formula  space group  case  functional  remark  result
MnHgC4N4S4  I-4  -  PBEsol+DMFT  -  largest persistent d-electron local moment in the paramagnet 4.709 μ_B; max. d-shell μ_inst 4.740 μ_B
tetragonal NbMo₄(100)  I4/m, tetragonal  3.5 Å film  PBEsol+DMFT  -  largest persistent d-electron local moment in the paramagnet 0.170 μ_B; max. d-shell μ_inst 1.789 μ_B; QP mass enhancement 1.137
YPd2Si  P63/mmc  (10-10) surface, 3.7 Å film  PBEsol+DMFT  -  largest persistent d-electron local moment in the paramagnet 0.023 μ_B; max. d-shell μ_inst 0.718 μ_B; QP mass enhancement 1.013
tetragonal VMnAl₂  P4/mmm, tetragonal  +3% biaxial strain in the (001) plane, other dimensions held  PBEsol+DMFT  -  largest persistent d-electron local moment in the paramagnet 2.509 μ_B; max. d-shell μ_inst 2.919 μ_B
tetragonal Co₃AgCu₃  I4mm, tetragonal  -  PBEsol+DMFT  -  largest persistent d-electron local moment in the paramagnet 0.956 μ_B; max. d-shell μ_inst 1.650 μ_B; QP mass enhancement 2.597
tetragonal HfZr₂Rh  P4/mmm, tetragonal  -  PBEsol+DMFT  -  largest persistent d-electron local moment in the paramagnet 0.073 μ_B; max. d-shell μ_inst 1.226 μ_B; QP mass enhancement 1.024
cubic ErZrCo₂  Fm3̄m, cubic  -1.5% biaxial strain in the (110) plane  PBEsol+DMFT  -  largest persistent d-electron local moment in the paramagnet 0.361 μ_B; max. d-shell μ_inst 1.461 μ_B; QP mass enhancement 1.604
NiPt3Pd8Tl4  I4/mmm  -  PBEsol+DMFT  -  largest persistent d-electron local moment in the paramagnet 0.866 μ_B; max. d-shell μ_inst 1.055 μ_B
hexagonal TiNiCuAl  P6̄m2, hexagonal  -  PBEsol+DMFT  -  largest persistent d-electron local moment in the paramagnet 0.189 μ_B; max. d-shell μ_inst 1.641 μ_B; QP mass enhancement 1.202
trigonal W₂MoVTe₈  P3m1, trigonal  -  PBEsol+DMFT  -  largest persistent d-electron local moment in the paramagnet 0.790 μ_B; max. d-shell μ_inst 2.016 μ_B; QP mass enhancement 1.715
rhombohedral Hf₃Cr₂C₂N₃  R3m, rhombohedral  -  PBEsol+DMFT  -  largest persistent d-electron local moment in the paramagnet 2.517 μ_B; max. d-shell μ_inst 2.833 μ_B
SnTaVS6  P-31c  -  PBEsol+DMFT  -  largest persistent d-electron local moment in the paramagnet 1.347 μ_B; max. d-shell μ_inst 2.108 μ_B
monoclinic Ru₂Ir₂Co₃  Cm, monoclinic  -  PBEsol+DMFT  -  largest persistent d-electron local moment in the paramagnet 0.735 μ_B; max. d-shell μ_inst 1.616 μ_B; QP mass enhancement 1.798
tetragonal Sc₃NiZn₂  P4/mmm, tetragonal  -  PBEsol+DMFT  -  largest persistent d-electron local moment in the paramagnet 0.057 μ_B; max. d-shell μ_inst 1.015 μ_B; QP mass enhancement 1.048
trigonal AgRhS₂  P3m1, trigonal  -  PBEsol+DMFT  -  largest persistent d-electron local moment in the paramagnet 0.016 μ_B; max. d-shell μ_inst 1.164 μ_B
Na3MoCl6  P-31c  -  PBEsol+DMFT  -  largest persistent d-electron local moment in the paramagnet 2.845 μ_B; max. d-shell μ_inst 3.024 μ_B
orthorhombic Co₃Pd  Pmmn, orthorhombic  -  PBEsol+DMFT  -  largest persistent d-electron local moment in the paramagnet 1.153 μ_B; max. d-shell μ_inst 1.733 μ_B; QP mass enhancement 2.972
YCrRh6  P4/mmm  -  PBEsol+DMFT  -  largest persistent d-electron local moment in the paramagnet 0.840 μ_B; max. d-shell μ_inst 2.314 μ_B; QP mass enhancement 1.324
geikielite (magnesium titanate)  -  +2% biaxial strain in the (11-20) plane  PBEsol+DMFT  -  largest persistent d-electron local moment in the paramagnet 0.019 μ_B; max. d-shell μ_inst 1.168 μ_B
tetragonal Co₂AuS₄  I4₁/amd, tetragonal  -  PBEsol+DMFT  -  largest persistent d-electron local moment in the paramagnet 0.051 μ_B; max. d-shell μ_inst 1.306 μ_B
rhombohedral NiPd  R3̄m, rhombohedral  -  PBEsol+DMFT  -  largest persistent d-electron local moment in the paramagnet 0.625 μ_B; max. d-shell μ_inst 1.069 μ_B; QP mass enhancement 2.861
trigonal FeCo₅(101̄0)  P3̄m1, trigonal  6.8 Å film  PBEsol+DMFT  doubtful: the cells may differ in a second way, such as a distortion that only some of them made, so their differences needn't come from the stated change  largest persistent d-electron local moment in the paramagnet 1.776 μ_B; max. d-shell μ_inst 2.367 μ_B
MgNi₅  -  (010) film, about 11 Å thick  PBEsol+DMFT  -  largest persistent d-electron local moment in the paramagnet 0.576 μ_B; max. d-shell μ_inst 1.010 μ_B; QP mass enhancement 2.788
tetragonal CoPt₆Sn  P4/mmm, tetragonal  -  PBEsol+DMFT  -  largest persistent d-electron local moment in the paramagnet 1.827 μ_B; max. d-shell μ_inst 1.986 μ_B
cubic LaNbAl₄  F4̄3m, cubic  -  PBEsol+DMFT  -  largest persistent d-electron local moment in the paramagnet 0.159 μ_B; max. d-shell μ_inst 1.780 μ_B
tetragonal Sc₃Ru₂Ga  P4/mmm, tetragonal  -  PBEsol+DMFT  -  largest persistent d-electron local moment in the paramagnet 0.034 μ_B; max. d-shell μ_inst 1.437 μ_B; QP mass enhancement 1.051
HfNb2WC4  R3m  -  PBEsol+DMFT  -  largest persistent d-electron local moment in the paramagnet 0.052 μ_B; max. d-shell μ_inst 1.653 μ_B; QP mass enhancement 1.032
Cr3Ga  Pm-3n  -  PBEsol+DMFT  -  largest persistent d-electron local moment in the paramagnet 0.194 μ_B; max. d-shell μ_inst 1.987 μ_B; QP mass enhancement 1.294
trigonal chromium sulfide chloride (CrSCl)  P3m1, trigonal  at 2 GPa  PBEsol+DMFT  -  largest persistent d-electron local moment in the paramagnet 3.092 μ_B; max. d-shell μ_inst 3.303 μ_B
hexagonal ScIrNiGa  P6₃mc, hexagonal  -  PBEsol+DMFT  -  largest persistent d-electron local moment in the paramagnet 0.064 μ_B; max. d-shell μ_inst 0.993 μ_B; QP mass enhancement 1.108
fcc cobalt  -  hafnium at a substitutional site (Hf_Co), 3.7% Hf  PBEsol+DMFT  -  largest persistent d-electron local moment in the paramagnet 0.848 μ_B; max. d-shell μ_inst 1.655 μ_B
CdCu2O3  Pmmn  on the lattice of SrCu2O3  PBEsol+DMFT  -  largest persistent d-electron local moment in the paramagnet 0.839 μ_B; max. d-shell μ_inst 0.939 μ_B